First-principles data

formula; symmetry; theory; lattice thermal conductivity along a at 300 K by the Boltzmann equation in r2SCAN [W/(m K)]; lattice thermal conductivity along b at 300 K by the Boltzmann equation in r2SCAN [W/(m K)]; lattice thermal conductivity along c at 300 K by the Boltzmann equation in r2SCAN [W/(m K)]; free path beyond which half of the heat is carried at 300 K by the Boltzmann equation in r2SCAN [nm]; mean lattice thermal conductivity with one isotope of each element at 300 K by the Boltzmann equation in r2SCAN [W/(m K)]; share of the heat-carrying phonons' scattering that is by four-phonon collisions at 300 K by the Boltzmann equation in r2SCAN [%]
Sr2AlH7; C2/c; r²SCAN; 3.74; 3.04; 2.79; 51.2; 3.23; 6.1
calcium metagermanate wollastonite; P-1; r²SCAN; 2.93; 2.76; 2.36; 41.5; 2.71; 16.0
ordered Cd0.2Zn0.8Se; I-4m2; r²SCAN+rVV10; 8.13; 8.13; 5.03; 78.9; 7.30; 20.0